Computed values

ordered In0.75Al0.25P0.5Sb0.5 in Amm2 was studied in PET-MAD-S 1.6+D3(BJ) (machine-learned potential), where its conventional cell volume equals 451.2 Å³ and its number of atoms in the cell equals 16.

K2Na2Tc2O3(PO4)2 in R32 was studied in HSE06 hybrid DFT, where its conventional cell volume (hexagonal axes, 57 atoms) equals 832.8 Å³ and its volume per atom equals 14.61 Å³.

Within r2SCAN meta-GGA, Y2Cr4Zn3C3 in C2/c is found to have a conventional cell volume of 654.2 Å³ and a number of atoms in the cell of 48.

Within r2SCAN meta-GGA, Rh6IrPt in P4/mmm is found to have a conventional cell volume (Z = 1) of 112.1 Å³.

Within r2SCAN meta-GGA, Hf6Zr3N in Cmc21 is found to have a conventional cell volume (40 atoms) of 832.4 Å³.

Within DFT (PBE), theta-Ga2Cu is found to have a conventional cell volume of 51.71 Å³ and a number of atoms in the cell of 3.

Within r2SCAN meta-GGA, Cr23C6-type Mo2Co21B6 is found to have a conventional cell volume (Z = 4) of 1128 Å³.

Al6P5As in Pmm2 was studied in DFT (PBEsol), where its conventional cell volume (12 atoms) equals 250.0 Å³.

indium sulfide in I4_1md was studied in r2SCAN meta-GGA, where its conventional cell volume (20 atoms) equals 616.1 Å³ and its volume per atom equals 30.81 Å³.

Co2NiCu in R3m was studied in DFT (PBEsol), where its conventional cell volume (hexagonal axes) equals 127.0 Å³, its number of atoms in the cell equals 12 and its volume per atom equals 10.59 Å³.

Within r2SCAN meta-GGA, MgMn4AlB4 in Pmmm is found to have a conventional cell volume of 102.9 Å³ and a number of atoms in the cell of 10.

MgHg2Te3 in Imm2 was studied in r2SCAN meta-GGA, where its conventional cell volume equals 419.0 Å³ and its number of formula units Z equals 2.